{"compound": "SrAg2Au4", "space_group": "I4/mmm", "method": "DFT-r2SCAN", "ħω_p (intraband, unscreened) [eV]": 5.44, "smallest principal Drude plasma energy ħω_p [eV]": 4.99, "−ε1/ε2 at 633 nm": 0.85, "absorptance averaged over the solar spectrum in the opaque limit [%]": 34, "visible transmittance T_vis at a film thickness of 10 nm [%]": 34, "hyperbolic bandwidth [eV]": 0.00}
{"compound": "titanium nickel silicide (TiNiSi2)", "space_group": "Pmn2_1", "method": "DFT-HSE06", "density of states within about 0.2 eV of the Fermi energy [states/eV per atom]": 0.202}